Computed values

NiBe₃O (nickel beryllium oxide) (space group P4̄m2) | r2SCAN meta-GGA | ΔEf -1.34 eV/atom
V₆AlGe (vanadium aluminum germanide) (space group Pm3̄) | r2SCAN+rVV10 | ΔEf -0.28 eV/atom
C₂₆H₂₄Cd₂N₆O₁₄ (space group P1̄) | r2SCAN+rVV10 | ΔEf -0.38 eV/atom
C₁₂H₁₄N₂O₂Te₄ (space group P2₁/c) | rVV10 | ΔEf -0.08 eV/atom
Cd₂MgSSe₂ (space group Cmc2₁) | vdW-DF2 | ΔEf -1.03 eV/atom
Bi4WO8Te (space group Pnc2) | r2SCAN meta-GGA | ΔEf -1.52 eV/atom
Cr2RhN (space group R3m) | r2SCAN meta-GGA | ΔEf -0.39 eV/atom
Nd₂O₂CN₂ (space group P3̄m1) | r2SCAN meta-GGA | ΔEf -2.27 eV/atom
intermetallic Hf₅Hg (space group P4/mmm) | MS-PBEl | ΔEf -0.08 eV/atom
In (space group P6̄m2) | r2SCAN+rVV10 | ΔEf 0.04 eV/atom
intermetallic IrRhPt₁₀ (space group I4/mmm) | optB88-vdW | ΔEf 0.01 eV/atom
Cs2CuF6 (space group I4/mmm) | r2SCAN meta-GGA | ΔEf -2.22 eV/atom
Mg₂MnTe₃ (magnesium manganese telluride) (space group Cc) | r2SCAN+rVV10 | ΔEf -0.86 eV/atom
CdHfO₃ (cadmium hafnium oxide) (space group R3̄) | DFT (PBEsol) | ΔEf -2.61 eV/atom
Ga₂F₃ (gallium fluoride) (space group C2/m) | HSE06 hybrid DFT (remark: doubtful: it includes the strain energy of another functional's geometry) | ΔEf -2.05 eV/atom
intermetallic NiCu₄Zn₄ (space group I4/mmm) | r2SCAN meta-GGA | ΔEf -0.10 eV/atom
ordered ScHf₀.₅Ti₀.₅P₂ (space group P2/m) | r2SCAN meta-GGA | ΔEf -1.51 eV/atom
BeAl₆O₁₀ (beryllium aluminum oxide) (space group P2₁/c) | r2SCAN meta-GGA | ΔEf -3.27 eV/atom; vs experiment: BeAl6O10 (phase not stated): formation enthalpy = -1342.6 kcal/mol (298 K)
BiCuS₂ (bismuth copper sulfide) (space group Pnma) | r2SCAN meta-GGA | ΔEf -0.36 eV/atom; vs experiment: formation enthalpy = -138.2 kJ/mol (298 K, EMF)
Ti₃ON (space group Imm2), NSP calculation | r2SCAN meta-GGA | ΔEf -1.94 eV/atom
intermetallic TmPd₁₅In₄ (space group P4/mmm) | r2SCAN meta-GGA | ΔEf -0.57 eV/atom
KW4N5 (space group P4/mmm) | r2SCAN+rVV10 | ΔEf -0.35 eV/atom
intermetallic Zr₆Co₂Ag (space group Immm) | r2SCAN meta-GGA | ΔEf -0.09 eV/atom
MoMn4C2 (space group C2/c) | r2SCAN meta-GGA | ΔEf 0.00 eV/atom
CdAsP (space group I2₁2₁2₁) | HSE06 hybrid DFT | ΔEf -0.13 eV/atom
ordered Ga₀.₈₇₅Al₀.₁₂₅Sb (space group F4̄3m) | r2SCAN meta-GGA | ΔEf -0.24 eV/atom
CaMgPb₂P₄ (calcium magnesium lead phosphide) (space group I4̄) | DFT (PBEsol) | ΔEf -0.12 eV/atom
intermetallic ScTi₇ (space group P6̄m2) | r2SCAN meta-GGA | ΔEf 0.03 eV/atom
Sr₃SbO (space group Pm3̄m) | r2SCAN meta-GGA | ΔEf -1.72 eV/atom
La2S2Se (space group Immm) | DFT (PBEsol) | ΔEf -2.09 eV/atom
Sc₆O₅N (space group P3̄m1) | r2SCAN meta-GGA | ΔEf -3.00 eV/atom
intermetallic WNi₇ (space group Fm3̄m) | HSE06 hybrid DFT (remark: doubtful: it includes the strain energy of another functional's geometry) | ΔEf 0.17 eV/atom